First-principles data

With PBE, we obtain for MoNbRu2 (space group I4/mmm) a unit-cell volume of 122.8 Å³, a number of formula units Z of 2 and a volume per atom of 15.35 Å³.

With r²SCAN+SOC, we obtain for TiRhPtAu (space group Pmmm) a unit-cell volume (4 atoms) of 60.52 Å³.

Calculations on ZrPtSnSe6 (space group P3m1) with r²SCAN+rVV10 yield a unit-cell volume (Z = 1) of 220.3 Å³.

With PBEsol, we obtain for MgZn5S4Se2 (space group P3m1) a unit-cell volume of 249.0 Å³ and a number of formula units Z of 1.

Calculations on Ca4Se3O (space group Pm-3m) with MACE-MPA-0 (machine-learned potential) yield a unit-cell volume of 191.3 Å³ and a number of atoms in the cell of 8.

Calculations on Os2Al3 (space group I4/mmm) with PBE yield a unit-cell volume (Z = 2) of 139.6 Å³ and a volume per atom of 13.96 Å³.

Calculations on SnSi2Ge3 (space group P3m1) with HISS+SOC yield a unit-cell volume (12 atoms) of 278.8 Å³.

With r²SCANh, we obtain for GaAl3P4 (space group P21) a unit-cell volume of 326.9 Å³ and a number of formula units Z of 2.

With MACE-MPA-0 (machine-learned potential), we obtain for HoAgTe2 (space group I41/amd) a unit-cell volume of 482.4 Å³ and a number of atoms in the cell of 16.

With HSEsol+SOC, we obtain for La2ScO2 (space group I4/mmm) a unit-cell volume (10 atoms) of 270.6 Å³.

Calculations on PdAg4Sn (space group C2/m) with AM05 yield a unit-cell volume of 207.4 Å³ and a number of atoms in the cell of 12.

With RPBE, we obtain for Sr2HfTiO6 (space group P4/mmm) a unit-cell volume of 135.7 Å³ and a number of atoms in the cell of 10.

With r²SCAN, we obtain for LiMnO4 (space group Cmcm) a unit-cell volume of 285.1 Å³ and a number of formula units Z of 4.

With r²SCAN, we obtain for CuZr4Se4S4 (space group F-43m) a unit-cell volume (52 atoms) of 1177 Å³.

Calculations on Zr4V3CrGe4 (space group C2/m) with PBEsol yield a unit-cell volume of 390.5 Å³ and a number of formula units Z of 2.

Calculations on Cs2CaCoO4 (space group P21/m) with r²SCAN+U yield a unit-cell volume of 315.4 Å³ and a number of formula units Z of 2.

With LDA, we obtain for CsRbGe2I6 (space group Pm) a unit-cell volume (10 atoms) of 384.0 Å³ and a volume per atom of 38.40 Å³.

Calculations on GeMo2N4 (space group I-4m2) with r²SCAN yield a unit-cell volume of 301.6 Å³ and a number of formula units Z of 4.

Calculations on Ga3AlN4 (space group Cm) with PBE yield a unit-cell volume of 183.6 Å³ and a number of formula units Z of 2.

With PBE, we obtain for LiAgCl2 (space group R-3m) a unit-cell volume (hexagonal axes, 12 atoms) of 236.9 Å³.

With PBE, we obtain for Ti3CoPd2Ge3 (space group Amm2) a unit-cell volume of 273.0 Å³ and a number of formula units Z of 2.

With r²SCAN, we obtain for LiLaGe (space group P-62m) a unit-cell volume of 215.2 Å³ and a number of formula units Z of 3.

Calculations on La2OS2 (space group Ibam) with r²SCAN+D3(BJ)-ATM yield a unit-cell volume of 447.0 Å³, a number of formula units Z of 4 and a volume per atom of 22.35 Å³.

Calculations on Ca7Sc16RhSe32 (space group C2/m) with r²SCAN yield a unit-cell volume of 2797 Å³ and a number of formula units Z of 2.

With HISS, we obtain for Y2AgO2 (space group Fmmm) a unit-cell volume (Z = 4) of 366.7 Å³.

Calculations on Ca2Ta2O7 (space group Fd-3m) with r²SCAN+SOC yield a unit-cell volume of 1135 Å³, a number of atoms in the cell of 88 and a volume per atom of 12.89 Å³.

With PET-OMat-S (machine-learned potential), we obtain for SrAu2Zn2 (space group P4/nmm) a unit-cell volume (10 atoms) of 220.8 Å³.

With PBEsol, we obtain for V2N (space group I41/amd) a unit-cell volume (12 atoms) of 125.1 Å³ and a volume per atom of 10.42 Å³.

With r²SCAN, we obtain for TaRu3In2 (space group P4/mmm) a unit-cell volume (Z = 1) of 97.02 Å³.

Calculations on MoRu2 (space group C2/c) with SOGGA yield a unit-cell volume of 166.5 Å³ and a number of atoms in the cell of 12.

With PET-OMat-S (machine-learned potential), we obtain for Heusler TmAg2In a unit-cell volume (16 atoms) of 333.6 Å³.

With PBEsol, we obtain for Ca2Bi3 (space group C2/m) a unit-cell volume (Z = 2) of 313.2 Å³.